Calculations on Cu2HgSnS2TeSe (Cm) with HSE06 yield a unit cell volume (Z = 2) of 392.2 Å³.

Calculations on MgZrPdAg (F-43m, cubic) with r²SCAN yield a unit cell volume of 290.0 Å³ and a number of atoms in the cell of 16.

Calculations on Y2Ni3RuGa4 (P-4m2) with r²SCAN yield a unit cell volume of 164.0 Å³ and a number of formula units Z of 1.

Calculations on MoSi2-type Cr₂Al with MS2 yield a unit cell volume of 73.39 Å³ and a number of formula units Z of 2.

Calculations on LuNiO₃ perovskite (P2₁/c, monoclinic) with r2SCAN+U yield a unit cell volume of 205.6 Å³ and a number of atoms in the cell of 20.

With r2SCAN+D3(BJ), we obtain for V₂MoSe₆ (C2/m, monoclinic) a unit cell volume of 362.9 Å³ and a number of formula units Z of 2.

Calculations on K₂SrCdSb₂ (P-4m2, tetragonal) with HSE06 yield a unit cell volume of 223.4 Å³ and a number of atoms in the cell of 6.

Calculations on VMnCoGe (P4mm) with LDA yield a unit cell volume (Z = 1) of 45.15 Å³.

With MS-B86bl, we obtain for ErScO₂ (R-3m, rhombohedral) a unit cell volume (hexagonal axes) of 203.6 Å³ and a number of formula units Z of 3.

Calculations on In₅GaP₄Sb₂ (C222, orthorhombic) with N12 yield a unit cell volume (Z = 2) of 645.4 Å³ and a volume per atom of 26.89 Å³.

Calculations on NaMgVO₄ (Cmcm, orthorhombic) with GGA-PBEsol yield a unit cell volume (Z = 4) of 332.5 Å³ and a volume per atom of 11.88 Å³.

With r²SCAN, we obtain for Zr₂C (Pnma, orthorhombic) a unit cell volume (Z = 4) of 208.2 Å³.

Calculations on Zn₇STe₆ (I-4m2, tetragonal) with r²SCAN yield a unit cell volume of 759.6 Å³ and a number of atoms in the cell of 28.

Calculations on YBiNb₂O₈ (I-4, tetragonal) with LDA yield a unit cell volume (Z = 2) of 296.2 Å³.

Calculations on AlB2-type MgB₂ with PET-OMAD-S (machine-learned potential) yield a unit cell volume (Z = 1) of 28.44 Å³.

With optB86b-vdW, we obtain for VCoGe (F-43m) a unit cell volume (Z = 4) of 165.7 Å³ and a volume per atom of 13.81 Å³.

With r²SCAN, we obtain for HfAl₂ (I4₁/amd, tetragonal) a unit cell volume (Z = 8) of 417.8 Å³.

Calculations on TeO (P2₁, monoclinic) with r2SCAN+rVV10 yield a unit cell volume of 1004 Å³ and a number of atoms in the cell of 48.

Calculations on La₆Co₅GeC₅ (P-1, triclinic) with r²SCAN yield a unit cell volume of 589.2 Å³ and a number of formula units Z of 2.

Calculations on B2 AlCo with PW91 yield a unit cell volume (Z = 1) of 23.28 Å³.

Calculations on Ni2ZrAl (Fm-3m) with r2SCAN+D4 yield a unit cell volume of 223.7 Å³ and a number of atoms in the cell of 16.

Calculations on HfSnO₄ (Pmmn, orthorhombic) with MACE-MPA-0 (machine-learned potential) yield a unit cell volume (12 atoms) of 137.7 Å³.

Calculations on K₂NaGdF₆ (Fm-3m, cubic) with r²SCAN yield a unit cell volume of 684.8 Å³ and a number of atoms in the cell of 40.

With GGA-PBEsol, we obtain for Zn2SSe (P-4m2) a unit cell volume of 83.14 Å³ and a number of formula units Z of 1.

Calculations on La₂NiO₅ (P2₁, monoclinic) with r2SCAN+U yield a unit cell volume of 1056 Å³, a number of formula units Z of 10 and a volume per atom of 13.20 Å³.

With r²SCAN, we obtain for IrCuZnGa (F-43m) a unit cell volume of 213.8 Å³ and a number of atoms in the cell of 16.

With r²SCAN, we obtain for La₅N₄As (Immm, orthorhombic) a unit cell volume (20 atoms) of 417.2 Å³ and a volume per atom of 20.86 Å³.

With r²SCAN, we obtain for HfMoN2 (P-6m2) a unit cell volume (4 atoms) of 43.11 Å³.

With r2SCAN+U+rVV10, we obtain for BiCoMn₂O₆ (P2₁/c, monoclinic) a unit cell volume (Z = 4) of 436.8 Å³ and a volume per atom of 10.92 Å³.

Calculations on Sn₃GeSe₄ (Cm, monoclinic) with GGA-PBEsol yield a unit cell volume (16 atoms) of 486.9 Å³.

Calculations on cubic perovskite BaRuO₃ (Pm-3m, cubic) with GGA-PBE (remark: doubtful) yield a unit cell volume (Z = 1) of 67.57 Å³ and a volume per atom of 13.51 Å³.

Calculations on Yb₄SO₃ (Pm-3m, cubic) with GGA-PBE (remark: doubtful) yield a unit cell volume of 128.8 Å³ and a number of formula units Z of 1.